formula	symmetry	system	experiment	functional	remark	result
BaEu₂ZnO₅	No. 62	at 300 kelvin	-	r²SCAN	-	lattice thermal conductivity within one 100 nm grain (a) 1.7 W/(m K); lattice thermal conductivity within one 100 nm grain (b) 2.5 W/(m K); lattice thermal conductivity within one 100 nm grain (c) 1.6 W/(m K)
K₃V₅O₁₄	No. 157	-	-	HSE06	-	theoretical band gap 3.5 eV
TlSe-type TlS	-	-	density 7.61 g/cm³ (tetragonal), formation enthalpy -52.72 kJ/mol (298 K)	r2SCAN+rVV10	-	energy above hull 0.0 meV/atom; cohesive energy 3.04 eV/atom; density 7.61 g/cm³; formation energy with spin-orbit coupling -0.283 eV/atom
Mn₃InGaAl	No. 6	-	-	r²SCAN	-	volume 15 Å³ per atom
Ba6P2O	P21/c	-	-	HSE06	-	theoretical gap of one spin 0.85 eV
PtNi₆Ge	No. 187	neutral interstitial nitrogen, 24-atom supercell, elemental reference states	-	optPBE-vdW	doubtful: it includes the strain energy of another functional's geometry	formation energy 0.7 eV
Pa2Os	I4/mcm	-	-	r2SCAN+rVV10	-	shear modulus 37 GPa; Young's modulus 103 GPa
TlCu₃In₆SiTe₁₃ (111)	No. 1	-	-	r2SCAN+rVV10	may be polar	surface energy 0.5 J/m²
V₇Ru	No. 229	-	-	r²SCAN	-	states at the Fermi level per eV per atom of its element (V 3d) 1.20; states at the Fermi level per eV per atom of its element (Ru 4d) 0.37
MnFe	No. 12	-	-	r²SCAN	-	log moment slope with log volume 0.66; hydrostatic bulk modulus 106 GPa
TiTa₂O₆	No. 136	-	-	r2SCAN+U	-	rms displacement at 298 K (Ti, c) 0.068 Å; rms displacement at 298 K (Ti, perpendicular to c) 0.066 Å; rms displacement at 298 K (Ta, c) 0.063 Å; rms displacement at 298 K (Ta, perpendicular to c) 0.068 Å; rms displacement at 298 K (O, c) 0.074 Å; rms displacement at 298 K (O, perpendicular to c) 0.079 Å
CaLaGe2	Amm2	-	-	r²SCAN	-	absorption of a small sphere in water (400 to 700 nm) 11 μm²/μm³; absorption of a small sphere in water (700 to 1350 nm) 7.2 μm²/μm³